Simulation summary

compound & space group & functional & remark & result \\
\hline
Mg2H2GeO5 & #44 & MACE-MPA-0 (machine-learned potential) & - & volume of the conventional unit cell 512.3 Å³; number of atoms in the cell 40 \\
LaSbTe3 & P21/m & r²SCAN+rVV10 & - & unit-cell volume 316.4 Å³; number of atoms in the cell 10 \\
PtSn2TiSe8 & #10 & PET-OMat-S+D3(BJ) (machine-learned potential) & doubtful: it relaxed to a cell whose proportions differ from the given one's by over 8% & unit cell volume (Z = 1) 278.8 Å³; volume per atom 23.23 Å³ \\
CaO2 & Cmcm & r²SCAN & - & cell volume V (12 atoms) 167.7 Å³ \\
Si5C3Ge2 & #119 & GGA-PBEsol & - & unit cell volume (Z = 2) 276.0 Å³ \\
CdNi2O4 & Fd-3m & LDA & - & volume of the unit cell 584.0 Å³; number of atoms in the cell 56; volume per atom 10.43 Å³ \\
L10 PtNi & #123 & r²SCAN+rVV10 & - & volume of the conventional unit cell (Z = 1) 25.92 Å³ \\
AgTh2 & #140 & r²SCAN & - & unit cell volume 336.1 Å³; number of atoms in the cell 12 \\
NiCo2VSi2 & #11 & GGA-PBEsol & - & cell volume V 134.4 Å³; number of atoms in the cell 12; volume per atom 11.20 Å³ \\
TiAlN2 & #123 & r²SCAN & - & cell volume 36.04 Å³; number of formula units Z 1 \\
Pt3TiSiGe & #187 & r²SCAN & - & volume of the conventional unit cell 90.28 Å³; number of formula units Z 1 \\
baddeleyite (zirconium(IV) oxide) & - & MACE-MPA-0+D3(BJ) (machine-learned potential) & - & unit cell volume (Z = 4) 145.0 Å³; volume per atom 12.08 Å³ \\
lanthanum hexaboride & #221 & SCAN & - & conventional cell volume (7 atoms) 71.12 Å³ \\
calcium pyrotantalate & #74 & r²SCAN & - & unit cell volume (Z = 4) 570.2 Å³ \\
ZrFeO4 & #15 & r²SCAN+U & - & unit cell volume 250.3 Å³; number of atoms in the cell 24 \\
GaIn3As4 & P2/m & LDA & - & unit cell volume 172.0 Å³; number of formula units Z 1 \\
OsO2Cl & #123 & GGA-PBEsol & - & volume of the conventional unit cell 67.64 Å³; number of atoms in the cell 4 \\
CrLiSe2 & #166 & PET-OMat-S (machine-learned potential) & - & cell volume (hexagonal axes) 223.4 Å³; number of formula units Z 3 \\
Fe2CoNi3B3 & Fmmm & r²SCAN & - & volume of the conventional unit cell 630.0 Å³; number of formula units Z 8; volume per atom 8.750 Å³ \\
IrGe & #198 & HSE06 & - & conventional cell volume 114.6 Å³; number of atoms in the cell 8 \\
Cd5SSe4 & #160 & PET-OMAD-S (machine-learned potential) & - & cell volume V (hexagonal axes) 823.0 Å³; number of atoms in the cell 30; volume per atom 27.43 Å³ \\
V3La2Ge4 & #14 & r²SCAN & - & unit cell volume 354.2 Å³; number of atoms in the cell 18 \\
zinc aluminum selenide & #111 & r²SCAN & - & unit-cell volume 167.6 Å³; number of atoms in the cell 7; volume per atom 23.94 Å³ \\
CuHf4Si4 & #12 & r²SCAN+rVV10 & - & unit-cell volume 291.4 Å³; number of atoms in the cell 18 \\